Mg2Ni21P6 (Fm-3m) | r2SCAN meta-GGA | spectral reflectance R(λ) at 450 nm 45 % | spectral reflectance R(λ) at 550 nm 48 % | spectral reflectance R(λ) at 633 nm 59 % | spectral reflectance R(λ) at 650 nm 60 %